Computed values

With r2SCAN, we obtain for cubic PtGe2 (platinum germanide) in Fm-3m, cubic a width of the photon-energy interval showing hyperbolic behaviour of 0.00 eV, a C* of 4, a lightness index L* of 78, an a* (CIE 1976 L*a*b*) of -2, a b* value of -4 and a minimum plasma energy over polarizations of 6.23 eV.

Calculations on cubic AcCuO3 (actinium copper oxide) in Pm-3m, cubic with r2SCAN yield a width of the photon-energy interval showing hyperbolic behaviour of 0.00 eV, a C* of 10, a lightness index L* of 70, an a* (CIE 1976 L*a*b*) of 5, a b* value of 8 and an integrated solar absorptance A_sol of an optically flat surface of 51 %.

Calculations on PdCd in P4/mmm with r2SCAN yield a width of the photon-energy interval showing hyperbolic behaviour of 0.00 eV, a C* of 6, a lightness index L* of 79, an a* (CIE 1976 L*a*b*) of 4, a b* value of 5 and a minimum plasma energy over polarizations of 6.33 eV.

Calculations on orthorhombic SrY2Te3Se3 in Pmmn, orthorhombic with r2SCAN+rVV10 yield a width of the photon-energy interval showing hyperbolic behaviour of 1.83 eV, a C* of 27, a lightness index L* of 66, an a* (CIE 1976 L*a*b*) of 18, a b* value of 20 and a minimum plasma energy over polarizations of 0.19 eV.

With r2SCAN+rVV10, we obtain for NiAs-type ZrTe a width of the photon-energy interval showing hyperbolic behaviour of 0.00 eV, a C* of 3, a lightness index L* of 76, an a* (CIE 1976 L*a*b*) of 0.00, a b* value of 3 and a minimum plasma energy over polarizations of 2.76 eV.

Calculations on cubic SrTl intermetallic in Pm-3m, cubic with r2SCAN yield a width of the photon-energy interval showing hyperbolic behaviour of 0.00 eV, a C* of 17, a lightness index L* of 80, an a* (CIE 1976 L*a*b*) of 17, a b* value of -1 and a minimum plasma energy over polarizations of 5.77 eV.

With r2SCAN, we obtain for cubic LiSrHg2 intermetallic in Fm-3m, cubic a width of the photon-energy interval showing hyperbolic behaviour of 0.00 eV, a C* of 22, a lightness index L* of 87, an a* (CIE 1976 L*a*b*) of 0.00, a b* value of 22 and a minimum plasma energy over polarizations of 6.19 eV.

With r2SCAN+rVV10, we obtain for orthorhombic ZrSn2 intermetallic in Fddd, orthorhombic a width of the photon-energy interval showing hyperbolic behaviour of 0.00 eV, a C* of 2, a lightness index L* of 78, an a* (CIE 1976 L*a*b*) of 0.00, a b* value of -2 and a minimum plasma energy over polarizations of 4.55 eV.

With r2SCAN, we obtain for cubic Sc6Ir7Al16 intermetallic in Fm-3m, cubic a width of the photon-energy interval showing hyperbolic behaviour of 0.00 eV, a C* of 6, a lightness index L* of 72, an a* (CIE 1976 L*a*b*) of -3, a b* value of 5 and a minimum plasma energy over polarizations of 2.06 eV.

Calculations on tetragonal Ni2GaAl2Si (nickel gallium aluminum silicide) in P-4m2, tetragonal with r2SCAN yield a width of the photon-energy interval showing hyperbolic behaviour of 0.00 eV, a C* of 22, a lightness index L* of 67, an a* (CIE 1976 L*a*b*) of 22, a b* value of 1 and a minimum plasma energy over polarizations of 6.49 eV.